According to r2SCAN+U, Ca2MnCrO6 (P-1, no. 2) has a number of 3d electrons per manganese atom in filled states of 4.8, a Mn 3d-band center vs. VBM (occupied states) of -4.42 eV, a number of 3d electrons per chromium atom in filled states of 4.0, a Cr 3d-band center vs. VBM (occupied states) of -3.40 eV, a number of 2p electrons per oxygen atom in filled states of 5.1 and an O 2p-band center vs. VBM (occupied states) of -2.92 eV.